1. KLiO in P4/nmm: r2SCAN meta-GGA volume of the conventional unit cell 77.64 Å³, number of formula units Z 2
2. Mg₂(PO₄)Cl in Pna2₁: r2SCAN+rVV10 volume of the conventional unit cell 412.5 Å³, number of atoms in the cell 32, volume per atom 12.89 Å³
3. TaSiC₂ in P3m1: MACE-MPA-0 (machine-learned potential) volume of the conventional unit cell 50.28 Å³, number of formula units Z 1, volume per atom 12.57 Å³
4. InGaAlSbAs₂ in C2: DFT (PBEsol) volume of the conventional unit cell (24 atoms) 634.3 Å³, volume per atom 26.43 Å³
5. BAlSb₂ in P4̄m2: DFT (PBE) volume of the conventional unit cell (4 atoms) 95.50 Å³
6. Mg₅AsP₇ in Cm: r2SCAN meta-GGA volume of the conventional unit cell (26 atoms) 484.7 Å³, volume per atom 18.64 Å³
7. CaZn₂Sb₂ in P3̄m1: PET-MAD-S 1.6 (machine-learned potential) volume of the conventional unit cell (5 atoms) 127.2 Å³
8. TlNbSe2 in P-6m2: r2SCAN meta-GGA volume of the conventional unit cell 100.7 Å³, number of atoms in the cell 4
9. silver indium telluride (AgInTe₂) in I4̄2d: vdW-DF-cx volume of the conventional unit cell (Z = 4) 533.9 Å³
10. RbCuSc₂Te₄ in Cmcm: DFT (PBE) volume of the conventional unit cell (Z = 4) 958.4 Å³
11. HfIrSi₅ in P4/mmm: HSE06 hybrid DFT volume of the conventional unit cell (Z = 1) 108.7 Å³
12. SrPdZn in P6̄m2: r2SCAN meta-GGA volume of the conventional unit cell 72.03 Å³, number of atoms in the cell 3
13. MgAg2La in Fm-3m: vdW-DF-C09 volume of the conventional unit cell 363.5 Å³, number of atoms in the cell 16
14. Ba₂ThTiS₆ in C2/m: r2SCAN+rVV10 volume of the conventional unit cell (20 atoms) 518.0 Å³, volume per atom 25.90 Å³
15. Nb₃Co₂Mg₃ in P6̄2m: PET-OMat-S (machine-learned potential) volume of the conventional unit cell 134.2 Å³, number of atoms in the cell 8
16. TiNiSi₄ in Amm2: DFT (PBEsol) volume of the conventional unit cell 156.9 Å³, number of atoms in the cell 12, volume per atom 13.07 Å³
17. WGeO4 in P4/mmm: r2SCAN meta-GGA volume of the conventional unit cell (6 atoms) 57.77 Å³, volume per atom 9.627 Å³
18. Co₂CuAl in P4/mmm: EAM (force field) volume of the conventional unit cell (4 atoms) 50.35 Å³
19. MgCo₂Zn₃Si₂ in P3m1: DFT (PBEsol) volume of the conventional unit cell 107.0 Å³, number of formula units Z 1
20. HfMnZn₂ in Pmn2₁: r2SCAN meta-GGA volume of the conventional unit cell 379.2 Å³, number of atoms in the cell 24
21. BaAgS₂ in P4/mmm: r2SCAN+rVV10 volume of the conventional unit cell (Z = 1) 102.7 Å³
22. Pt₄Ag in R3̄m: DFT (PBEsol) volume of the conventional unit cell (hexagonal axes) 228.9 Å³, number of atoms in the cell 15, volume per atom 15.26 Å³
23. ZrTiS3Se in Cm: DFT-LDA volume of the conventional unit cell (12 atoms) 238.5 Å³
24. Ga₂TeSe in P6̄m2: PBE+D3(BJ) volume of the conventional unit cell (8 atoms) 218.3 Å³